Computed values

With r2SCAN+rVV10, we obtain for glassy Ge23Te44Se33 (remark: a learned potential made the glass) a c_v (harmonic, 100 K) of 0.188 J/(g K), a c_v (harmonic, 150 K) of 0.217 J/(g K), a c_v (harmonic, 200 K) of 0.230 J/(g K), a c_v (harmonic, 250 K) of 0.238 J/(g K), a c_v (harmonic, 300 K) of 0.242 J/(g K) and a c_v (harmonic, 400 K) of 0.246 J/(g K).

With DFT (r2SCAN), we obtain for the Ba7Sr4Ca(10-10) surface [P-3m1, No. 164] (slab thickness = 5.8 Å) a mean NN distance of 4.046 Å, a slab thickness between the outermost nuclei of 4.800 Å and a separation of the closest pair of atoms of 3.937 Å.

With DFT (r2SCAN), we obtain for Ga2GeS [I-42d] (at 600 K) a lattice heat conductivity of 4.3 W/m·K, a k_L (no isotope scattering) of 4.3 W/m·K, a polycrystalline lattice thermal conductivity (100 nm grain size) of 2.8 W/m·K, a lattice thermal diffusivity (D_lat) of 2.3 mm²/s, a volumetric specific heat at constant volume of 1.84 MJ/(m³ K) and a heat-capacity-weighted anharmonic linewidth-to-frequency ratio in percent of 3.6.

Calculations on BaVSe3 [P21/m, No. 11] with r2SCAN+rVV10 yield an effective DOS N_v (T = 300 K) of 9.9e+20 cm⁻³, a splitting between the top valence band and the next same-spin band of 0.00 eV and a separation of the valence-band edges of the two spin channels of 0.13 eV.

With r2SCAN+U, we obtain for LaFeF6 [Fm-3m, No. 225] an electron band mass of 31.00 m0.

With DFT (r2SCAN), we obtain for Ca2RhIrGe4 [Amm2, No. 38] an ε_1 at 633 nm of -0.26 and an imaginary permittivity ε″ at 633 nm of 12.

Calculations on Fe2CoAl [P4/nmm] (double counting: fixed, bands: r2scan, kelvin: 600) with r2SCAN+DMFT at 600 K with a fixed double counting, paramagnetic, with an assumed rate for phonons yield a DMFT resistivity at 600 K of 187 micro-ohm cm and a S (DMFT, 600 K) of -17.3 uV/K.

With r2SCAN shifted to the HSE06 gap, we obtain for beta-BaZr(PO4)2 an E_onset (direct absorption, α = 1/μm) of 5.76 eV, a calculated E_onset − E_g of 0.08 eV, an E_onset (direct absorption, α = 10/μm) of 6.24 eV, a linear absorption coefficient (direct transitions, 589 nm) of 0.00 per μm and an ideal PCE at 0.5 μm absorber thickness (direct transitions only) of 0.0 %.